With DFT (r2SCAN), we obtain for a neutral Se vacancy in LiSrCaAlSbSe2 (R-3m) a change of the net moment by a vacancy of 0.00 μB.
Calculations on a neutral Ti monovacancy (V_Ti) in monoclinic Ca₁₄Ti₁₃H₂O₃₉ (Pm) with DFT (r2SCAN) yield a change of the net moment by a vacancy of 0.00 μB.
Calculations on a neutral S vacancy in CdIn4P4S (R3m) with r2SCAN+rVV10 yield a change of the net moment by a vacancy of 0.00 μB.
With DFT (r2SCAN), we obtain for a neutral N monovacancy (V_N) in rhombohedral Mn₄ScN₅ (R3̄m) a change of the net moment by a vacancy of 0.33 μB.
Calculations on a neutral In monovacancy (V_In) in tetragonal In₄SbSe₃ (I4/mmm) with r2SCAN+rVV10 yield a change of the net moment by a vacancy of 0.00 μB.
With DFT (r2SCAN), we obtain for a neutral Cu monovacancy (V_Cu) in orthorhombic KCuTiSe₂S (Cmcm) a change of the net moment by a vacancy of 0.00 μB.
With DFT (r2SCAN), we obtain for a neutral O monovacancy (V_O) in triclinic ErY₂CuO₆ (P1̄) (remark: 4f moments left out) a change of the net moment by a vacancy of 2 μB.
With DFT (r2SCAN), we obtain for a neutral Cu monovacancy (V_Cu) in tetragonal CuAlOS (P4/nmm) a change of the net moment by a vacancy of 0.00 μB.
With DFT (r2SCAN), we obtain for a neutral Co vacancy in Mn3CoSi4 (R3) a change of the net moment by a vacancy of -1.49 μB.
With DFT (r2SCAN), we obtain for a neutral S monovacancy (V_S) in rhombohedral NaScS₂ (R3̄m) a change of the net moment by a vacancy of 0.00 μB.
With DFT (r2SCAN), we obtain for a neutral Al monovacancy (V_Al) in hexagonal LaPt₂Al₃ (P6/mmm) a change of the net moment by a vacancy of 0.00 μB.
Calculations on a neutral Nb monovacancy (v_Nb) in monoclinic Nb₁₇V₁₆Ge₁₅ (Cm) with DFT (r2SCAN) yield a change of the net moment by a vacancy of 1.55 μB.
With r2SCAN+rVV10, we obtain for a neutral Se vacancy in Ga3AsTe2Se (Cm) a change of the net moment by a vacancy of 0.20 μB.